Calculated properties

Formula & Symmetry & System & Method & Median phonon mean free path for heat conduction [nm] & Median velocity of the phonons responsible for heat conduction [km/s] & Median relaxation time of heat-carrying phonons [ps] \\
\hline
Cs2WS4 & Pnma & at 300 K & r2SCAN+rVV10 & 11 & 1.4 & 7.0 \\
La(CN2)Cl & P21/m & temp. 600 K & r2SCAN meta-GGA & 8.1 & 2.7 & 2.9 \\